C4H12N2O6V2 (P21/c), (101) surface, ending in half a plane of O2H2 over H (out of VCNH), H (out of COH3), COH2 (out of COH3), VCN (out of VCNH), half a plane of O2H2 and O2H2, from the bulk band edges by HSE06 hybrid DFT => E_vac − E_CBM 2.99 eV
Cs2LiVO4 (Cmc2_1, orthorhombic), (041) facet, terminated by Cs over O, CsLi, 2 O, Li and V, from the bulk band edges by HSE06 hybrid DFT => E_vac − E_CBM -0.52 eV
CaZnO2 (Pnma, orthorhombic), (001) facet, terminated by O over Zn, from the bulk band edges by HSE06 hybrid DFT => E_vac − E_CBM 4.07 eV
GaAlSb2 (Pmn2_1, orthorhombic), (100) facet, 13.0-Å-thick slab by r2SCAN meta-GGA => E_vac − E_CBM 3.88 eV
BaPdS2 (Cmcm, orthorhombic), (110) facet, 11.3-Å-thick slab by HSEsol => E_vac − E_CBM 2.59 eV
Rb2MoO2S2 (C2/c, monoclinic), (001) facet, 12.7-Å-thick slab by GGA-PBEsol => E_vac − E_CBM 3.39 eV
Rb2Pb4O7 (P-1), (001) surface, ending in Pb over Pb and O, from the bulk band edges by r2SCAN meta-GGA => E_vac − E_CBM 4.21 eV
NaPTeO5 (P-1), (100) surface, ending in TeO2 over O, from the bulk band edges by HSE06 hybrid DFT => E_vac − E_CBM 1.91 eV